Simulation summary

With r2SCAN+rVV10, we obtain for MgZrSe3 [P21/m] a volume of the unit cell of 240.2 Å³ and a number of atoms in the cell of 10.

With DFT-HSE06, we obtain for LaNi [P21/m] a volume of the unit cell of 91.71 Å³, a number of atoms in the cell of 4 and a volume per atom of 22.93 Å³.

With optB88-vdW, we obtain for ordered Mg0.5Zn0.5Pd [Fm-3m] a volume of the unit cell of 240.9 Å³, a number of atoms in the cell of 16 and a volume per atom of 15.05 Å³.

Calculations on ZnAsP [Cm] with DFT-r2SCAN yield a volume of the unit cell of 105.8 Å³ and a number of formula units Z of 2.

Calculations on ordered Co2Hf0.5Zr0.5Ge2 [Cmmm] with DFT-HSE06 yield a volume of the unit cell (20 atoms) of 282.9 Å³.

Calculations on Cs12Pb11GeBr24Cl12 [P1] with DFT-r2SCAN yield a volume of the unit cell of 2243 Å³, a number of atoms in the cell of 60 and a volume per atom of 37.38 Å³.

Calculations on InB4NAs4 [R3m] with DFT-r2SCAN yield a volume of the unit cell (hexagonal axes, Z = 3) of 425.6 Å³ and a volume per atom of 14.19 Å³.

Calculations on Ni3B [Pnma] with DFT-r2SCAN yield a volume of the unit cell (Z = 4) of 146.4 Å³.